Simulation summary

r2SCAN+rVV10 run on Bi1 Mo3 (space group Pm3̄n, cubic) finished: unit-cell volume (8 atoms) = 137.8 Å³